When La3Cu4Ag2 [C2/m] is calculated with r2SCAN meta-GGA, the width of hyperbolic range is 0.00 eV and the mean interband ε2 from 800 to 2500 nm is 43. When Zr2WSiGe [Pmc21] (SL with (m, n) = (2, 2)) is calculated with PET-MAD-S 1.6 (machine-learned potential), the shear modulus (Hill average) is 106.8 GPa, the Young's modulus (Hill average) is 259.2 GPa, the highest zone-centre vibration of the computed cell is 384.5 cm⁻¹, the Poisson's ratio (Hill average) is 0.213, the longitudinal speed of sound in a polycrystal is 5.724 km/s and the transverse speed of sound in a polycrystal is 3.456 km/s. When KBaCuH4 [P21/m] is calculated with r2SCAN meta-GGA, the mean Bader charge (K) is 0.82 e, the mean Bader charge (Ba) is 1.40 e, the mean Bader charge (Cu) is 0.08 e and the mean Bader charge (H) is -0.58 e. When K2Fe(SO4)2·6H2O [P21/c] is calculated with HSE06 hybrid DFT, the calculated band gap is 4.33 eV. When La5Ag4Au [P4/mmm] is calculated with r2SCAN meta-GGA, the width of hyperbolic range is 0.00 eV and the mean interband ε2 from 800 to 2500 nm is 22. We ran r2SCAN meta-GGA on BaCa2LaPd [P4/mmm] and found that its field gradient Vzz (Pd) is 18.2 ×10²¹ V/m², its field gradient's asymmetry (Pd) is 0.00, its quadrupole coupling size (Pd) is 290 MHz and its highest NQR line (Pd) is 87.1 MHz. When RbBa2TaO5 [Immm] is calculated with r2SCAN meta-GGA, the formation energy is -2.92 eV per atom. When electrons in Sr3AlO4F [I4/mcm] is calculated with HSE06 + spin-orbit coupling, the Seebeck coefficient at 300 K (doping 1e+18 per cm³) is -376 μV/K, the Seebeck coefficient at 300 K (doping 1e+19 per cm³) is -188 μV/K and the Seebeck coefficient at 300 K (doping 1e+20 per cm³) is -56 μV/K. When the In_Tl defect (6-fold site) in Nb2Tl5S4Br9 [C2/m] (1 in every 10 substituted) is calculated with MACE-MPA-0 (machine-learned potential), the substitution energy is 0.37 eV. We ran DFT (PBEsol) on YC12 [Fm-3m] and found that its formation energy is 1.87 eV per atom. We ran r2SCAN meta-GGA on HfTaNbWSi2 [Ama2] and found that its formation energy is -0.53 eV per atom. When the (10-10) face of GdAuSn [P63mc] (terminated by AuSn over 2 Gd) is calculated with r2SCAN meta-GGA, the tensile surface stress averaged over directions is 1.3 N/m. We ran r²SCAN + spin-orbit coupling on electrons in K4BaU3O12 [Im-3m] (remark: The undoped crystal's own electrons and holes change the coefficient by 10 μV/K or more up to 10¹⁸ per cm³ at 900 K, and the second set's often at heavier doping and lower temperature too. Those values hang on the gap, and on giving electrons and holes the same relaxation time. r2SCAN usually makes a gap too narrow; The electrons are so heavy that they may hop rather than move in bands, which the calculation assumes) and found that its Seebeck coefficient at 900 K (doping 1e+18 per cm³) is -833 μV/K, its Seebeck coefficient at 900 K (doping 1e+19 per cm³) is -703 μV/K, its Seebeck coefficient at 900 K (doping 1e+20 per cm³) is -506 μV/K and its Seebeck coefficient at 900 K (doping 1e+21 per cm³) is -310 μV/K. When Ti8RhCu3 [P4/mmm] is calculated with r2SCAN meta-GGA (remark: metallic, and in good metals electrons carry most of the heat), the bulk over shear modulus is 2.16, the longitudinal sound speed is 6.13 km/s, the transverse sound speed is 3.28 km/s, the mean sound speed is 3.66 km/s, the Debye temperature is 439 K and the minimum lattice thermal conductivity is 1.1 W/(m K). We ran DFT (PBEsol) on WCo2Al3 [P4/mmm] and found that its density of states within about 0.2 eV of the Fermi level is 0.553 states/eV per atom, its shear modulus (Hill average) is 88.73 GPa, its Young's modulus (Hill average) is 231.3 GPa, its elastic constant C11 is 378.6 GPa, its elastic constant C12 is 74.33 GPa and its elastic constant C13 is 168.2 GPa. When CaFeAl9 [P63/mmc] is calculated with r2SCAN meta-GGA, the interband ε2 (0.5 eV) is 65, the interband ε2 (0.75 eV) is 37, the interband ε2 (1 eV) is 36, the interband ε2 (1.25 eV) is 47, the interband ε2 (1.5 eV) is 43 and the interband ε2 (2 eV) is 31. When ordered ScMg0.5Zn2.5 [Amm2] is calculated with r2SCAN meta-GGA, the field gradient Vzz (Mg) is 1.21 ×10²¹ V/m², the field gradient's asymmetry (Mg) is 0.19, the quadrupole coupling size (Mg) is 5.80 MHz and the highest NQR line (Mg) is 1.73 MHz. When Y4NiGe8 [Pmm2] is calculated with PBEsol+DMFT at 600 K with a fixed double counting, the magnetic ions' share of the states at the poorer edge of the gap by DMFT, taken as 0 if there is no gap or a wide band sets it is 0.00 %. When Na2InIrS4 [R-3m] is calculated with r²SCANh, the calculated band gap is 2.25 eV. We ran SCAN+rVV10 on CuAl3As2S2 [P-4m2] (remark: doubtful) and found that its mean electron effective mass is 0.39 electron masses. We ran HSE06 hybrid DFT on K2Co3(SO4)3(OH)2·2H2O [Cmc21] and found that its calculated band gap is 4.79 eV. When Ga5NAs4 [I-4] is calculated with MACE-MPA-0 (machine-learned potential), the volume is 20.8 Å³ per atom. When CeBiO2Cl2 [P4mm] is calculated with r²SCAN+U, the quadrupole coupling size (O) is 3.27 MHz and the highest NQR line (O) is 0.888 MHz. We ran r2SCAN meta-GGA on Ca26CrF54 [Immm] (remark: the magnetic order is undecided) and found that its largest atomic moment is 3.26 μB and its magnetisation is 0.04 T.